Simulation summary

| Formula | Symmetry | Theory | Result |
|---|---|---|---|
| Mg₂Pd₃O₈ | C2/m, #12 | DFT-r2SCAN | rms atomic displacement of magnesium per Cartesian direction at 298 K 0.080 Å; rms atomic displacement of palladium per Cartesian direction at 298 K 0.060 Å; rms atomic displacement of oxygen per Cartesian direction at 298 K 0.078 Å |
| gallium tantalate | Cmmm, #65 | DFT-r2SCAN | rms atomic displacement of gallium per Cartesian direction at 298 K 0.065 Å; rms atomic displacement of tantalum per Cartesian direction at 298 K 0.068 Å; rms atomic displacement of oxygen per Cartesian direction at 298 K 0.070 Å |
| CuIn₅Se₄S₄ | P4̄2m, #111 | r²SCAN+rVV10 | rms atomic displacement of copper per Cartesian direction at 298 K 0.161 Å; rms atomic displacement of indium per Cartesian direction at 298 K 0.116 Å; rms atomic displacement of selenium per Cartesian direction at 298 K 0.113 Å; rms atomic displacement of sulfur per Cartesian direction at 298 K 0.122 Å |
| aluminum niobate | P2/c, #13 | DFT-r2SCAN | rms atomic displacement of aluminum per Cartesian direction at 298 K 0.061 Å; rms atomic displacement of niobium per Cartesian direction at 298 K 0.057 Å; rms atomic displacement of oxygen per Cartesian direction at 298 K 0.068 Å |